Computed values

1. InClBr2 (space group C2): r2SCAN+D3(BJ) unit cell volume 477.8 Å³, number of atoms in the cell 16, volume per atom 29.86 Å³
2. zircon-type lutetium vanadate (space group I41/amd): r2SCAN+D4 unit cell volume 303.8 Å³, number of atoms in the cell 24, volume per atom 12.66 Å³
3. SnZr5 (space group Cmmm): DFT-LDA unit cell volume 255.1 Å³, number of atoms in the cell 12, volume per atom 21.26 Å³
4. Mg3Sr2H10 (space group C2/m): r2SCAN meta-GGA unit cell volume (60 atoms) 687.6 Å³
5. CrK2P2 (space group Ibam): r2SCAN+rVV10 unit cell volume (Z = 4) 532.6 Å³, volume per atom 26.63 Å³
6. ZnCd2MgO4 (space group R3m): CHGNet 0.3.0 (machine-learned potential) unit cell volume (hexagonal axes) 352.4 Å³, number of formula units Z 3
7. Be5MgP4 (space group P-4m2): r2SCAN meta-GGA unit cell volume (40 atoms) 582.8 Å³, volume per atom 14.57 Å³
8. Rb3CsCl4 (space group Pm-3m): DFT-LDA unit cell volume 271.7 Å³, number of formula units Z 1
9. rhombohedral lanthanum iron oxide (space group R-3c): AM05+U unit cell volume (hexagonal axes) 357.5 Å³, number of formula units Z 6
10. K2CdSbH (space group P21/m): HSE06 hybrid DFT unit cell volume (10 atoms) 293.6 Å³, volume per atom 29.36 Å³
11. SnNiAg2 (space group Pm): r2SCAN meta-GGA unit cell volume (Z = 2) 134.8 Å³, volume per atom 16.86 Å³
12. TiAlCN (space group R3m): DFT (PBEsol) unit cell volume (hexagonal axes) 111.9 Å³, number of atoms in the cell 12
13. xenotime holmium(III) phosphate: DFT (PBEsol) unit cell volume (24 atoms) 280.8 Å³, volume per atom 11.70 Å³
14. BePt2V (space group P4/mmm): r2SCAN meta-GGA unit cell volume (Z = 1) 51.44 Å³
15. CoLuB4 (space group Pbam): DFT (PBE) unit cell volume 218.9 Å³, number of atoms in the cell 24
16. CuCr4VS8 (space group P3m1): r2SCAN meta-GGA unit cell volume 240.8 Å³, number of atoms in the cell 14
17. Au4LaNaO8 (space group I-4): DFT (PBEsol) unit cell volume (28 atoms) 374.8 Å³, volume per atom 13.39 Å³
18. ordered CdSe0.25S0.75 (space group Pm-3m): DFT (PBE) unit cell volume 172.7 Å³, number of atoms in the cell 8, volume per atom 21.59 Å³
19. MoTaN2 (space group Cmc21): MS0 unit cell volume (16 atoms) 166.3 Å³
20. Ti2Bi5O12 (space group C2/m): r2SCAN meta-GGA unit cell volume 534.3 Å³, number of formula units Z 2
21. GaIrBa2 (space group P-3m1): r2SCAN meta-GGA unit cell volume 127.0 Å³, number of atoms in the cell 4
22. Al3Cu3Co (space group Imm2): MACE-MPA-0 (machine-learned potential) unit cell volume (Z = 2) 179.0 Å³
23. AgAuCa2 (space group Fm-3m): PET-OMAD-S (machine-learned potential) unit cell volume (16 atoms) 372.9 Å³
24. CuCsO2 (space group Cmcm): DFT-LDA unit cell volume 321.4 Å³, number of formula units Z 4, volume per atom 20.09 Å³
25. L10 PtCo: DFT-LDA unit cell volume 25.20 Å³, number of atoms in the cell 2, volume per atom 12.60 Å³
26. BiCo3InS2 (space group R-3m): DFT (PBEsol) unit cell volume (hexagonal axes, Z = 3) 327.7 Å³, volume per atom 15.60 Å³
27. CdZnTe2 (space group P3m1): DFT (PBE) unit cell volume 130.2 Å³, number of atoms in the cell 4
28. lead metagermanate (PbGeO3) (space group R32): DFT (PBE) unit cell volume (hexagonal axes, Z = 6) 403.7 Å³, volume per atom 13.46 Å³
29. PdCr3 (space group Pm-3n): SevenNet-0 (machine-learned potential) unit cell volume (Z = 2) 102.3 Å³, volume per atom 12.78 Å³
30. HfZrSiGeO8 (space group Imm2): DFT (PBEsol) unit cell volume 254.4 Å³, number of formula units Z 2
31. BiSrBaSb5 (space group P4/mmm): MACE-MPA-0 (machine-learned potential) unit cell volume 248.7 Å³, number of atoms in the cell 8
32. SnAl8Cd15Ag8S32 (space group I-4): HSEsol unit cell volume (Z = 2) 2925 Å³, volume per atom 22.85 Å³